{"compound": "cubic Sr3AlO", "space_group": "#221", "method": "r2SCAN meta-GGA", "unit cell volume [Å³]": 138.0, "number of atoms in the cell": 5, "volume per atom [Å³]": 27.60}
{"compound": "Ga3As2N", "space_group": "Cmc21", "method": "DFT (PBEsol)", "unit cell volume (24 atoms) [Å³]": 433.2}
{"compound": "TaTiCo6", "space_group": "Pmm2", "method": "SevenNet-0 (machine-learned potential)", "remark": "doubtful: it relaxed to a cell whose proportions differ from the given one's by over 8%", "unit cell volume (8 atoms) [Å³]": 94.43}
{"compound": "rhombohedral BaAuNiGa", "space_group": "#160", "method": "GAM", "unit cell volume (hexagonal axes) [Å³]": 304.5, "number of atoms in the cell": 12, "volume per atom [Å³]": 25.37}
{"compound": "wurtzite HgS", "space_group": "#186", "method": "DFT (PBEsol)", "unit cell volume (4 atoms) [Å³]": 102.2}
{"compound": "tetragonal Si5C3Ge2", "space_group": "#119", "method": "PET-OMat-S (machine-learned potential)", "unit cell volume [Å³]": 282.9, "number of formula units Z": 2}
{"compound": "tetragonal ReGaSi", "space_group": "#129", "method": "DFT (PBEsol)", "unit cell volume (6 atoms) [Å³]": 81.17}
{"compound": "Pb2HfZrO6", "space_group": "P4mm", "method": "DFT (PBEsol)", "unit cell volume (10 atoms) [Å³]": 142.1, "volume per atom [Å³]": 14.21}
{"compound": "A15 Nb3Sn", "method": "HSE06 hybrid DFT", "unit cell volume (Z = 2) [Å³]": 147.4, "volume per atom [Å³]": 18.42}
{"compound": "monoclinic MnPdO2", "space_group": "#12", "method": "r2SCAN meta-GGA", "unit cell volume (8 atoms) [Å³]": 91.44}
{"compound": "Mg3S2Se", "space_group": "Immm", "method": "PBEsol+D3(BJ)", "unit cell volume [Å³]": 211.6, "number of formula units Z": 2}
{"compound": "fluorite CdF2", "space_group": "#225", "method": "BLYP+D3", "unit cell volume (Z = 4) [Å³]": 166.8}